1. monoclinic Na2SrCeO4 (P2/m): DFT (r2SCAN) mean Bader basin volume (Na) 9.0 Å³, mean Bader basin volume (Sr) 16.5 Å³, mean Bader basin volume (Ce) 16.2 Å³, mean Bader basin volume (O) 17.6 Å³
2. V6O5F19 (Cm): r2SCAN+U+rVV10 mean Bader basin volume (V) 6.4 Å³, mean Bader basin volume (O) 13.4 Å³, mean Bader basin volume (F) 13.2 Å³
3. monoclinic K2CoCl4F2 (C2/m): r2SCAN+U mean Bader basin volume (K) 20.6 Å³, mean Bader basin volume (Co) 7.6 Å³, mean Bader basin volume (Cl) 29.5 Å³, mean Bader basin volume (F) 16.6 Å³
4. orthorhombic La3OS3 (Pnma): DFT (r2SCAN) mean Bader basin volume (La) 21.5 Å³, mean Bader basin volume (O) 14.4 Å³, mean Bader basin volume (S) 27.8 Å³